First-principles data

* high-temperature monoclinic bismuth(III) phosphate, holes: r²SCAN + SOC Seebeck coefficient at 600 K (doping 1e+18 per cm³) 683 μV/K, Seebeck coefficient at 600 K (doping 1e+19 per cm³) 485 μV/K, Seebeck coefficient at 600 K (doping 1e+20 per cm³) 293 μV/K, Seebeck coefficient at 600 K (doping 1e+21 per cm³) 141 μV/K
* tetragonal Ag₃CuS₂ (I4₁/a, no. 88), electrons: r²SCAN + SOC Seebeck coefficient at 600 K (doping 1e+18 per cm³) -589 μV/K, Seebeck coefficient at 600 K (doping 1e+19 per cm³) -393 μV/K, Seebeck coefficient at 600 K (doping 1e+20 per cm³) -211 μV/K, Seebeck coefficient at 600 K (doping 1e+21 per cm³) -63 μV/K
* BiSeI (Pnma), electrons: r²SCAN + SOC (remark: The undoped crystal's own electrons and holes change the coefficient by 10 μV/K or more up to 10¹⁸ per cm³ at 900 K, and the second set's often at heavier doping and lower temperature too. Those values hang on the gap, and on giving electrons and holes the same relaxation time. r2SCAN usually makes a gap too narrow. HSE06 gives these bands a gap of 1.39 eV) Seebeck coefficient at 600 K (doping 1e+18 per cm³) -632 μV/K, Seebeck coefficient at 600 K (doping 1e+19 per cm³) -434 μV/K, Seebeck coefficient at 600 K (doping 1e+20 per cm³) -235 μV/K, Seebeck coefficient at 600 K (doping 1e+21 per cm³) -48 μV/K
* barite (barium sulfate), holes: r²SCAN + SOC (remark: The holes are so heavy that they may hop rather than move in bands, which the calculation assumes) Seebeck coefficient at 600 K (doping 1e+18 per cm³) 866 μV/K, Seebeck coefficient at 600 K (doping 1e+19 per cm³) 667 μV/K, Seebeck coefficient at 600 K (doping 1e+20 per cm³) 469 μV/K, Seebeck coefficient at 600 K (doping 1e+21 per cm³) 274 μV/K
* Ca2AuN (Cmcm), holes: r²SCAN + SOC (remark: The undoped crystal's own electrons and holes change the coefficient by 10 μV/K or more up to 10²⁰ per cm³ at 300 K, up to 10²⁰ at 600 K and up to 10²¹ at 900 K, and the second set's often at heavier doping and lower temperature too. Those values, of which some even have their sign reversed, hang on the overlap, and on giving electrons and holes the same relaxation time. r2SCAN can close a real gap. HSE06 gives these bands no gap) Seebeck coefficient at 600 K (doping 1e+19 per cm³) 5 μV/K, Seebeck coefficient at 600 K (doping 1e+20 per cm³) 28 μV/K, Seebeck coefficient at 600 K (doping 1e+21 per cm³) 32 μV/K
* Mg2InPN4 (Pmn21), electrons: HSE06 + SOC Seebeck coefficient at 600 K (doping 1e+18 per cm³) -434 μV/K, Seebeck coefficient at 600 K (doping 1e+19 per cm³) -241 μV/K, Seebeck coefficient at 600 K (doping 1e+20 per cm³) -87 μV/K
* CdZn3Se4 (Amm2), holes: r²SCAN + SOC Seebeck coefficient at 600 K (doping 1e+18 per cm³) 600 μV/K, Seebeck coefficient at 600 K (doping 1e+19 per cm³) 404 μV/K, Seebeck coefficient at 600 K (doping 1e+20 per cm³) 223 μV/K, Seebeck coefficient at 600 K (doping 1e+21 per cm³) 90 μV/K
* stannite Cu2CdSnS4 (I-42m), holes: r²SCAN + SOC (remark: The undoped crystal's own electrons and holes change the coefficient by 10 μV/K or more up to 10¹⁸ per cm³ at 300 K, up to 10¹⁹ at 600 K and up to 10²⁰ at 900 K, and the second set's often at heavier doping and lower temperature too. Those values, of which some even have their sign reversed, hang on the gap, and on giving electrons and holes the same relaxation time. r2SCAN usually makes a gap too narrow. HSE06 gives these bands a gap of 1.07 eV) Seebeck coefficient at 600 K (doping 1e+18 per cm³) -107 μV/K, Seebeck coefficient at 600 K (doping 1e+19 per cm³) 362 μV/K, Seebeck coefficient at 600 K (doping 1e+20 per cm³) 305 μV/K, Seebeck coefficient at 600 K (doping 1e+21 per cm³) 134 μV/K